Simulation summary

BaCuScTe3 (Cmcm)
functional: r²SCAN+rVV10
ΔE_f: -1.37 eV per atom

Pd3AuSn6 (R-3m)
functional: PET-OMat-S (machine-learned potential)
ΔE_f: -0.37 eV per atom

CsCl-type barium telluride
functional: r²SCAN+rVV10
ΔE_f: -1.97 eV per atom
expt.: BaTe (Fm-3m): formation enthalpy = -1.397 eV/atom

V3Cu2N (P4132)
functional: r²SCAN
ΔE_f: -0.51 eV per atom

Hf3S2SeTe3 (R3)
functional: rev-vdW-DF2
ΔE_f: -1.32 eV per atom

Th3InC2 (P63/mmc)
functional: r²SCAN
ΔE_f: -0.43 eV per atom

Cs2NaPCl6 (Fm-3m)
functional: r²SCAN+rVV10
ΔE_f: -1.69 eV per atom

TaNb5Ru2 (I4/mmm)
functional: HSE
ΔE_f: -0.30 eV per atom

LaYTi2S6 (P21/m), without spin polarization
functional: r²SCAN
ΔE_f: -1.96 eV per atom

Mo2Cr3Fe (R-3m)
functional: r²SCAN
ΔE_f: 0.26 eV per atom

K4LiNp3O12 (Im-3m)
functional: r²SCAN
ΔE_f: -2.71 eV per atom

Te2Se (P-3m1)
functional: rev-vdW-DF2
ΔE_f: 0.02 eV per atom

α-copper gallium oxide
functional: r²SCAN
ΔE_f: -1.54 eV per atom

anti-CdI2-type dititanium oxide
functional: r²SCAN
ΔE_f: -1.98 eV per atom

TlBr2I (C2/m)
functional: r²SCAN+rVV10
ΔE_f: -0.77 eV per atom

RbKAgP (P21/m)
functional: r²SCAN+rVV10
ΔE_f: -0.42 eV per atom

BaSrCa2In4 (R-3m)
functional: r²SCAN
ΔE_f: -0.53 eV per atom

CaAu3Ga4 (P4/mmm)
functional: r²SCAN
ΔE_f: -0.45 eV per atom

MgHf3C (Pm-3m)
functional: HSE
remark: doubtful: it includes the strain energy of another functional's geometry
ΔE_f: -0.39 eV per atom

Y2Fe3Rh (P63/mmc)
functional: r²SCAN
ΔE_f: -0.21 eV per atom

SrScRh6B4 (Pmmm)
functional: r²SCAN
ΔE_f: -0.66 eV per atom

Sr3Ni4Sn4 (Immm)
functional: r²SCAN
ΔE_f: -0.39 eV per atom

KZr10O2N9 (P-3m1), without spin polarization
functional: r²SCAN
ΔE_f: -2.00 eV per atom

BaGe2 (barium digermanide) (P-3m1)
functional: r²SCAN
ΔE_f: -0.61 eV per atom

Sr2SnSe5 (P21212)
functional: GGA-PBE
ΔE_f: -1.18 eV per atom

Cs2NaRuOF5 (I4mm)
functional: r²SCAN
ΔE_f: -2.52 eV per atom

C20H28N8Na2NiO6 (P-1)
functional: r²SCAN+rVV10
ΔE_f: -0.30 eV per atom

FrCsPtH2 (I4mm), (3,3) superlattice
functional: HSE
ΔE_f: -0.33 eV per atom

Fe5NiIr4 (P4/mmm)
functional: r²SCAN
ΔE_f: -0.15 eV per atom

LuCuO3 (Pnma)
functional: r²SCAN+U
ΔE_f: -2.25 eV per atom

SrCo6As4 (P-6m2)
functional: r²SCAN
ΔE_f: -0.22 eV per atom

ScFe2P (Fm-3m)
functional: r²SCAN
ΔE_f: -0.21 eV per atom